First-principles data

| compound | symmetry | method | calculated min. direct gap (incl. SOC) [eV] |
|---|---|---|---|
| monoclinic Zn₂PtBr₈ | C2/m | r2SCAN+rVV10 | 1.61 |
| orthorhombic Ba₃SnAs₄ | Pnma | r2SCAN+rVV10 | 0.92 |
| orthorhombic Rb₂PtBrCl₃ | Amm2 | r2SCAN+rVV10 | 1.81 |
| tetragonal In₂TeS₄ | I4/m | r2SCAN+rVV10 | 2.18 |
| Ga2HfF6 | P42/mnm | r2SCAN | 4.44 |
| orthorhombic Cs₂CuAuF₈ | Immm | r2SCAN | 1.50 |
| TlHgVO5 | C2/c | r2SCAN | 1.73 |
| cubic Ca₆Pb₂NF | Fm3̄m | r2SCAN | 0.09 |